Al1 Ga8 Mg2 (P4/mmm); r2SCAN meta-GGA; hyperbolic window width 0.00 eV; average interband ε₂ between 800 and 2500 nm 84
RaSr2Sb2 (P-3m1); r²SCAN+rVV10; Sb 5s electron count per atom (filled states) 1.8; centre of gravity of the occupied Sb 5s states with respect to the top of the valence band -7.50 eV; Sb 5p electron count per atom (filled states) 5.0; centre of gravity of the occupied Sb 5p states with respect to the top of the valence band -0.63 eV
Mg1 Pd3 (Imm2); r2SCAN meta-GGA; cell volume per atom 15.2 Å³ per atom
CsTi2Cl7 (P2/c), at 300 K; r²SCAN+U+rVV10; median free path of the heat carriers 13 nm; median group velocity vg of the heat carriers 1.8 km s⁻¹; median heat-carrier lifetime 7.5 ps